Simulation summary

diopside (CaMgSi₂O₆) (C2/c), oxygen vacancy (VO), site 8f at 0.14 0.25 0.68, in the growth that favours it most by r2SCAN with HSE06 band edges (remark: further charges may be stable) => formation energy with Fermi level in mid gap 1.07 eV
Sr₂Pd₉Al₁₆ (Immm) by r²SCAN => plasma frequency 4.28 eV, rms Fermi velocity 6.23 ×10⁵ m/s, resistivity times mean free path 18.3 ×10⁻¹⁶ Ω m², lowest plasma frequency 2.38 eV, highest plasma frequency 6.06 eV, resistivity times mean free path along best axis 9.86 ×10⁻¹⁶ Ω m²
C₄H₈N₂O₃ (P2₁) by r2SCAN+rVV10 => shear modulus 13.3 GPa, Young's modulus 34.4 GPa, Poisson ratio 0.29, density 1.66 g/cm³, hydrostatic bulk modulus 23.2 GPa, universal anisotropy index 3.5
Cu₂GeO₃ (Imm2), p-type conduction by HSE06 with spin–orbit coupling => Seebeck coefficient at 600 K (doping 1e+18 per cm³) 768 μV/K, Seebeck coefficient at 600 K (doping 1e+19 per cm³) 570 μV/K, Seebeck coefficient at 600 K (doping 1e+20 per cm³) 373 μV/K, Seebeck coefficient at 600 K (doping 1e+21 per cm³) 193 μV/K
Li₂Si₂O₅ (Pbcn), at 300 K by r²SCAN => frequency below which heat is carried (50%) 72 cm-1, frequency below which heat is carried (90%) 243 cm-1
Ba₃In₂O₅Cl₂ (I4/mmm), p-type conduction by HSE06 with spin–orbit coupling => Seebeck coefficient at 600 K (doping 1e+18 per cm³) 615 μV/K, Seebeck coefficient at 600 K (doping 1e+19 per cm³) 416 μV/K, Seebeck coefficient at 600 K (doping 1e+20 per cm³) 219 μV/K, Seebeck coefficient at 600 K (doping 1e+21 per cm³) 49 μV/K
Fe3Co2Ni3 (P4mm) by SevenNet-l3i5 (machine-learned potential) => formation energy -0.01 eV per atom
TeSe5 (C2) by r2SCAN with spin–orbit coupling (remark: The undoped crystal's own electrons and holes change the coefficient by 10 μV/K or more up to 10¹⁸ per cm³ at 900 K, and the second set's often at heavier doping and lower temperature too. Those values hang on the gap, and on giving electrons and holes the same relaxation time. r2SCAN usually makes a gap too narrow. HSE06 gives these bands a gap of 1.30 eV) => undoped Seebeck coefficient (best conducting, 900 K) 60 μV/K, undoped Seebeck coefficient (second, 600 K) -157 μV/K, undoped Seebeck coefficient (third, 600 K) -122 μV/K